Computed values

Y8Pd2Pt (space group C2/m, monoclinic)
functional: DFT-r2SCAN
magnetisation: 0.026 T
spin polarisation at Fermi level: 3 %

Ba3MnTi2O8 (space group P-3m1, trigonal)
functional: r2SCAN+U
magnetisation: 0.26 T

Na4NiMn3S8 (space group R-3m, rhombohedral)
functional: DFT-r2SCAN
magnetisation: 0.37 T
spin polarisation at Fermi level: 99 %

blue vitriol (CuSO4·5H2O)
functional: r2SCAN+U+rVV10
magnetisation: 0.067 T

CeVI6 (space group P-31m, trigonal)
functional: r2SCAN+U+rVV10
magnetisation: 0.11 T

C12H28Cl2CuN4O10 (space group P-1, triclinic)
functional: r2SCAN+rVV10
magnetisation: 0.025 T

HfNiRh4Zn2 (space group P4/mmm, tetragonal)
functional: DFT-r2SCAN
magnetisation: 0.23 T
spin polarisation at Fermi level: 10 %

MnAu6In (space group C2/m, monoclinic)
functional: DFT-r2SCAN
magnetisation: 0.36 T
spin polarisation at Fermi level: -7 %

NiRhF6 (space group R-3, rhombohedral)
functional: DFT-r2SCAN
magnetisation: 0.37 T

Ni14IrGa (space group Amm2, orthorhombic)
functional: DFT-r2SCAN
magnetisation: 0.66 T
spin polarisation at Fermi level: -64 %

SrNpTiO6 (space group P-31c, trigonal)
functional: r2SCAN+U
magnetisation: 0.088 T

Fe3Pt6Cu (space group P21/m)
functional: DFT-r2SCAN
magnetisation: 0.97 T
spin polarisation at Fermi level: -38 %

U2Co2In (space group P4/mbm, tetragonal)
functional: DFT-r2SCAN
magnetisation: 0.39 T
spin polarisation at Fermi level: 39 %

CoRhSe4 (space group P21/c, monoclinic)
functional: DFT-r2SCAN
magnetisation: 0.21 T
spin polarisation at Fermi level: 13 %

Na2CuF4 (space group P21/c, monoclinic)
functional: DFT-r2SCAN
magnetisation: 0.14 T

Sc5CuIn4 (space group P4/mmm, tetragonal)
functional: DFT-r2SCAN
magnetisation: 0.027 T
spin polarisation at Fermi level: 4 %